1. bcc hafnium: GGA-PBEsol unit cell volume 42.80 Å³, number of atoms in the cell 2
2. Zr2Nb4C3 (P-3m1): r²SCAN unit cell volume (9 atoms) 136.7 Å³
3. MoTeS (I$\bar{4}$m2): r²SCAN+D4 unit cell volume 537.1 Å³, number of atoms in the cell 24
4. MgInSc2Ni (Cmcm): r²SCAN unit cell volume 394.5 Å³, number of formula units Z 4, volume per atom 19.72 Å³
5. AlGaInPTe$_3$ (Cm): vdW-DF3-opt1 unit cell volume 405.6 Å³, number of atoms in the cell 14, volume per atom 28.97 Å³
6. Sb$_4$P$_6$Se$_{18}$ (P2$_1$/c): r²SCAN+rVV10 unit cell volume (Z = 2) 1500 Å³
7. Ir$_3$NiB$_3$ (R$\bar{3}$): r²SCAN unit cell volume (hexagonal axes, Z = 6) 459.9 Å³
8. Pt3Bi2Se2 (I213): r²SCAN unit cell volume (28 atoms) 637.8 Å³
9. SnBr$_4$ (tin(IV) bromide) (I$\bar{4}$2m): r²SCAN+D3(BJ) unit cell volume 363.9 Å³, number of formula units Z 2
10. Bi$_2$Ni$_2$SrBa$_3$O$_{12}$ (P$\bar{4}$m2): r²SCAN unit cell volume 268.9 Å³, number of formula units Z 1
11. BeSiAs$_2$ (P$\bar{4}$m2): r²SCAN unit cell volume (Z = 1) 75.68 Å³
12. MoNbV$_6$ (Amm2): MACE-MPA-0 (machine-learned potential) unit cell volume (Z = 2) 228.5 Å³, volume per atom 14.28 Å³
13. TlK$_3$Sr$_2$O$_4$ (Cm): HSE06+D3(BJ) unit cell volume 398.4 Å³, number of atoms in the cell 20
14. CdKRbO$_2$ (I4mm): SevenNet-l3i5 (machine-learned potential) unit cell volume (Z = 2) 244.1 Å³, volume per atom 24.41 Å³
15. Ni$_2$La$_2$AsSb (Amm2): HSE unit cell volume (12 atoms) 263.9 Å³, volume per atom 21.99 Å³
16. V3Ru2Ga2 (R-3m): GGA-PBEsol unit cell volume (hexagonal axes, Z = 3) 281.0 Å³, volume per atom 13.38 Å³
17. Al$_6$GaPAs$_6$ (Cm): PET-MAD-S 1.6 (machine-learned potential) unit cell volume (28 atoms) 631.5 Å³, volume per atom 22.55 Å³
18. YNi2Si2 (I4/mmm): GGA-PBEsol unit cell volume (Z = 2) 145.6 Å³, volume per atom 14.56 Å³
19. MoB3 (R-3m): GGA-PBEsol unit cell volume (hexagonal axes) 216.8 Å³, number of formula units Z 6
20. Al$_3$NiPt$_2$ (Ibam): GGA-PBEsol unit cell volume 392.0 Å³, number of atoms in the cell 24
21. Pd$_2$SrSiAs (I4mm): r²SCAN unit cell volume (Z = 2) 190.1 Å³
22. δ-SnAu: PET-OMAD-S (machine-learned potential) unit cell volume 89.96 Å³, number of atoms in the cell 4
23. Sb$_2$Te$_2$Se (P$\bar{3}$m1): r²SCAN+rVV10 unit cell volume 157.6 Å³, number of formula units Z 1
24. BaSrSn2Zn2Sb4 (Cm): r²SCAN unit cell volume 617.9 Å³, number of formula units Z 2